C13H15ClN2O4 (space group #2) by r2SCAN+rVV10 => hole mass (at 8° from [101]) 2.1 m_e, hole mass (along [10−1]) 8.6 m_e
C16H14Ag2CuN6 (space group #15) by r2SCAN+rVV10 => hole mass (along [101]) 0.40 m_e, hole mass (at 10° from [10−1]) 16 m_e, hole mass (along b) 29 m_e
Rb3Y3NpSe8 (space group #166) by r2SCAN+rVV10 => hole mass (in the ab plane) 3.9 m_e, hole mass (along c) 34 m_e
RbPb2PuCl8 (space group #47) by r2SCAN+rVV10 => hole mass (along a) 3.3 m_e
RbTlGeS3 (space group #12) by r2SCAN+rVV10 => hole mass (along b) 0.60 m_e, hole mass (at 2° from [10−1]) 1.8 m_e, hole mass (at 21° from the normal to the ab plane) 4.2 m_e
PrNb3O9 (space group #14) by r²SCAN => hole mass (along b) 5.7 m_e, hole mass (at 28° from the normal to the bc plane) 8.3 m_e, hole mass (at 10° from [10−1]) 9.5 m_e
C2H6Br2S (space group #14) by r2SCAN+rVV10 => hole mass (at 12° from a) 3.5 m_e, hole mass (along b) 3.8 m_e, hole mass (at 12° from the normal to the ab plane) 12 m_e
Ba3SrOs2O9 (space group #164) by r²SCAN => hole mass (in the ab plane) 2.0 m_e, hole mass (along c) 5.9 m_e
KInO (space group #12) by r2SCAN+rVV10 => hole mass (along b) 0.53 m_e, hole mass (at 4° from the normal to the ab plane) 0.71 m_e, hole mass (at 4° from a) 3.7 m_e
Ca2CrTaO6 (space group #12) by r2SCAN+U => hole mass (at 4° from the normal to the bc plane) 2.6 m_e, hole mass (along b) 6.4 m_e, hole mass (at 4° from c) 6.4 m_e
Y3TeI7 (space group #156) by r2SCAN+rVV10 => hole mass (in the ab plane) 3.2 m_e, hole mass (along c) 0.55 m_e
Li2CrHf2S6 (space group C2/m) by r²SCAN => hole mass (along b) 1.4 m_e, hole mass (at 14° from [10−1]) 3.4 m_e, hole mass (at 16° from [101]) 4.3 m_e
BaSr5O6 (space group #12) by r²SCAN => hole mass (at 35° from a) 0.48 m_e, hole mass (at 35° from the normal to the ab plane) 9.6 m_e, hole mass (along b) 27 m_e
Gd3NbO4S3 (space group #33) by r²SCAN => hole mass (along a) 0.46 m_e, hole mass (along b) 5.3 m_e, hole mass (along c) 7.0 m_e
KCaMoCl6 (space group #163) by r2SCAN+U+rVV10 => hole mass (in the ab plane) 7.4 m_e, hole mass (along c) 4.0 m_e
CsU2O4F5 (space group #63) by r²SCAN => hole mass (along a) 6.0 m_e, hole mass (along c) 6.4 m_e, hole mass (along b) 7.2 m_e
Ca3In2Br8 (space group #12) by r2SCAN+rVV10 => hole mass (at 4° from a) 1.2 m_e, hole mass (at 4° from the normal to the ab plane) 1.9 m_e, hole mass (along b) 4.9 m_e
C16H8Cl2N6NiO4 (space group #2) by r2SCAN+rVV10 => hole mass (at 4° from a) 4.7 m_e, hole mass (at 4° from the normal to the ac plane) 31 m_e
Sr3LuRhO6 (space group #167) by r²SCAN => hole mass (in the ab plane) 4.2 m_e, hole mass (along c) 1.2 m_e
CaLa4Si3O13 (space group #173) by r²SCAN => hole mass (in the ab plane) 50 m_e, hole mass (along c) 1.3 m_e
MgTiWO6 (space group #163) by r²SCAN => hole mass (in the ab plane) 5.9 m_e, hole mass (along c) 0.84 m_e
C15H11ClN4 (space group P-1) by r2SCAN+rVV10 => hole mass (at 7° from [1−11]) 0.88 m_e, hole mass (at 16° from b) 12 m_e
K2HgTeSe (space group #11) by r2SCAN+rVV10 => hole mass (along b) 0.25 m_e, hole mass (at 2° from [101]) 2.0 m_e, hole mass (at 16° from [10−1]) 6.1 m_e
La2OSBr2 (space group #26) by r2SCAN+rVV10 => hole mass (along b) 2.5 m_e, hole mass (along a) 4.2 m_e, hole mass (along c) 4.9 m_e
Cs2La2Ti3O10 (space group #42) by r²SCAN => hole mass (along c) 1.8 m_e, hole mass (along a) 2.0 m_e
PaTaO5 (space group #15) by r²SCAN => hole mass (normal to the bc plane) 0.63 m_e, hole mass (along c) 5.3 m_e, hole mass (along b) 23 m_e
PbSn3S4 (space group #6) by r2SCAN+rVV10 => hole mass (along b) 0.13 m_e, hole mass (at 10° from the normal to the ab plane) 0.25 m_e, hole mass (at 10° from a) 0.80 m_e
CaMg2MnH8 (space group P-3m1) by r²SCAN => hole mass (in the ab plane) 2.7 m_e
Cs6CaS4 (space group #186) by r2SCAN+rVV10 => hole mass (in the ab plane) 1.7 m_e, hole mass (along c) 1.9 m_e
Ag2HgCl4 (space group #82) by r2SCAN+rVV10 => hole mass (in the ab plane) 4.9 m_e, hole mass (along c) 10 m_e
Cu3Al2(SeO3)6 (space group #14) by r²SCAN => hole mass (along b) 26 m_e, hole mass (normal to the bc plane) 34 m_e
Li2MoCl6 (space group #148) by r2SCAN+U+rVV10 => hole mass (in the ab plane) 2.2 m_e, hole mass (along c) 5.5 m_e